Computed values

With r²SCAN, we obtain for ScNiAs (space group P6₃mc) a shortest Ni–As distance of 2.42 Å and a shortest Sc–Ni distance of 2.59 Å.
With PBEsol+D3(BJ), we obtain for NaTlS (space group P3m1) a lowest optical-branch frequency at the BZ center (negative for an imaginary mode) of 122.4 cm-1.
With r²SCAN, we obtain for ordered K₁.₅Na₀.₅PuO₃ (space group C2/m) a hole effective mass along the b axis of 1.0 m_0, a hole band mass in a direction inclined at 4° to [100] of 5.0 m_0 and a mh* (4° from c*) of 41 m_0.
Calculations on negative charge carriers (e⁻) in double perovskite LiBa₂ReO₆ with HSE06 with spin–orbit coupling yield a Seebeck coefficient S at T = 600 K and doping concentration 1e+18 cm⁻³ of -693 μV K⁻¹, a Seebeck coefficient S at T = 600 K and doping concentration 1e+19 cm⁻³ of -495 μV K⁻¹, a Seebeck coefficient S at T = 600 K and doping concentration 1e+20 cm⁻³ of -299 μV K⁻¹ and a Seebeck coefficient S at T = 600 K and doping concentration 1e+21 cm⁻³ of -122 μV K⁻¹.
With HSE06, we obtain for Ag₂HgGeS₂Se₂ (space group C2) a lattice parameter a of 13.27 Å, a unit-cell edge length b of 5.755 Å and a unit cell dimension c of 5.770 Å.
Calculations on Sn₆TeSe₃S₂ (space group C2/m) with r2SCAN+rVV10 yield an electron occupation of the 5s subshell per tin atom of 1.8, an occupied Sn 5s band center relative to the Fermi level of -6.39 eV, an electron occupation of the 5p subshell per tin atom of 1.8, an electron occupation of the 5s subshell per tellurium atom of 1.8, an occupied Te 5s band center relative to the Fermi level of -11.63 eV and an electron occupation of the 5p subshell per tellurium atom of 4.3.
Calculations on PbSe3 (space group P-421m) with r2SCAN+rVV10 yield a computed Eg of 0.39 eV.
With r²SCAN, we obtain for MnCo₂Ga₃ (space group P3̄m1) a modulus of rigidity (G) of 51 GPa and a tensile modulus of 138 GPa.
Calculations on Mg3IrPd2Ga3 (space group P-62m) with r²SCAN (remark: metallic, and in good metals electrons carry most of the heat) yield a ratio of bulk modulus to shear modulus of 2.55, a longitudinal sound velocity of 4.56 km s⁻¹, a transverse sound velocity of 2.31 km s⁻¹, a vm of 2.59 km s⁻¹, a T_Debye of 306 K and a minimum lattice thermal conductivity of 0.80 W/m-K.
With MS2, we obtain for LuAu₂In₂ (space group I4/mmm) (using the LaAu₂In₂ cell parameters) a density of states within about 0.2 eV of the Fermi energy of 0.469 states/eV per atom.
Calculations on the point defect Vac_Hf⁰ (14-fold site) in Hf₆Zr₂Mn (space group P6̄2m) (27-atom cell, μi = μi(pure element)) with PBEsol yield an E_form of 2.54 eV.
With r2SCAN+rVV10, we obtain for TlYSe₂ (space group R3̄m) (at T = 300 K) a lattice thermal conductivity of 1.8 W/m-K, a κL (isotopically pure) of 1.8 W/m-K, a lattice thermal conductivity at a grain size of 100 nm of 1.3 W/m-K, a lattice component of thermal diffusivity of 1.3 mm²/s, an isochoric heat capacity Cv of 1.41 MJ/(m³ K) and a heat-capacity-weighted mean anharmonic linewidth relative to frequency (%) of 3.4.
Calculations on an orthorhombic Pt₂Ge₃ (100)/trigonal MgAl₂C₂ (101̄1) junction with r2SCAN+rVV10 yield a shortest film–substrate distance of 2.21 Å and an interface dipole of 1.16 eV.
Calculations on SrLaO₂(O₂) (space group Cm) with HSE06 yield a computed minimum direct energy gap of 2.08 eV.
Calculations on ordered K₀.₂₅Na₀.₇₅CN (space group Fmm2) with vdW-DF3-opt1 yield a hole effective mass mh* harmonically averaged over directions of 3.923 m_0.
Calculations on C₄H₂N₃S₂ (space group P1̄) with r2SCAN+rVV10 shifted to the HSE06 gap yield a static refractive index n(0) of 2.66, an optical permittivity ε_opt of 7.08, an optical birefringence (λ → ∞) of 0.596, a birefringence at 589 nm of 2.440 and a direct absorption onset at α = 1 μm⁻¹ of 1.07 eV.
With LDA, we obtain for C₂As₂F₁₂N₂Te₄ (space group P2₁/c) (external pressure of 0.5 GPa) an average electron effective mass of 2.36 m_0.
Calculations on CaLaGa₃OS₆ (space group P2₁) with r²SCAN yield a C46 of 0.6 GPa.
Calculations on the point defect C_P in LaZnPO (space group P4/nmm) with r2SCAN with HSE06 band edges (remark: further charges may be stable) yield a (-/0) thermodynamic transition level above the valence band edge of 0.47 eV and a (-/0) thermodynamic transition level below the conduction band edge of 0.96 eV.
With r²SCAN, we obtain for Ti₄FeRh₃ (space group P4/mmm) an average Bader volume of Ti of 9.7 Å³, an average Bader volume of Fe of 16.2 Å³ and an average Bader volume of Rh of 20.0 Å³.
Calculations on a rhombohedral CdCl₂ (0001)/TiO₂ (101) [I4₁/amd] junction with r2SCAN+rVV10 yield a work per unit area to separate the interface into two free surfaces of 0.290 J m⁻², a shortest film–substrate distance of 2.21 Å and an interface dipole of 0.238 eV.
Calculations on WMn (space group Pm3̄m) (double counting: fixed, bands: r2scan, kelvin: 600) with r2SCAN+DMFT at 600 K with a fixed double counting, paramagnetic yield an energy gap from paramagnetic DMFT of 0.0 eV, a DMFT mass enhancement 1/Z of 1.30, a γ_DMFT per f.u. of 7.5 mJ/(mol K²), a DMFT persistent local moment of 0.46 μ_B and an equal-time local moment from DMFT of 1.8 μ_B.
Calculations on CaFe₂F₁₀ (space group Pc) with r2SCAN+U and HSE06 yield a highest LO frequency of the IR-active modes of 764 cm-1.
With r²SCAN, we obtain for ScZrS₃ (space group P6̄c2) an average Bader volume of Sc of 10.2 Å³, an average Bader volume of Zr of 13.1 Å³ and an average Bader volume of S of 28.8 Å³.
With r²SCAN, we obtain for Ni₂PdGe₄ (space group R3̄m) an incompressibility of 136 GPa.
Calculations on the point defect F_Se in Ag₂ZnGeSe₄ (space group I4̄) (at the chemical potential limit most favorable to the defect) with r2SCAN with HSE06 band edges yield a formation energy at the VBM for charge state +1 of 0.43 eV, a formation energy at the VBM for charge state 0 of 1.59 eV and a formation energy at the VBM for charge state -1 of 2.33 eV.
With r2SCAN+U, we obtain for Mo₃ReO₁₂ (space group P4) (nonmagnetic calculation) a volume of 13.7 A^3/atom.
Calculations on La5Ag2Sn (space group I4/mcm) with r²SCAN yield a lattice parameter a of 8.564 Å and a unit cell dimension c of 13.67 Å.
Calculations on MnTiO₄ (space group P2₁/c) with r2SCAN+U yield an effective electron mass at 6° to the ab-plane normal of 1.5 m_0, a conduction-band effective mass along b of 2.1 m_0 and an effective mass mn* for electrons 6° away from the a axis of 3.7 m_0.
Calculations on C11H10N2O3 (space group P-1) with r2SCAN+rVV10 yield a formation energy relative to the convex hull of 397 meV per atom, a cohesive energy per atom of 4.92 eV atom⁻¹ and a mass per unit volume of 1.52 g/cm³.
Calculations on TlCu2MoCl8 (space group P-1) with r2SCAN+U+rVV10 yield an average net Bader charge per Tl atom of 0.80 e, an average net Bader charge per Cu atom of 0.86 e, an average net Bader charge per Mo atom of 1.97 e and an average net Bader charge per Cl atom of -0.56 e.
With r²SCAN, we obtain for CaZrZn₂ (space group P4/mmm) a Zr quadrupolar coupling magnitude of 38.7 MHz, a highest Zr NQR frequency of 11.6 MHz, a Vzz(Zn) of 1.64 ×10²¹ V/m², a ηQ(Zn) of 0.00, a Zn quadrupolar coupling magnitude of 4.84 MHz and a highest Zn NQR frequency of 1.45 MHz.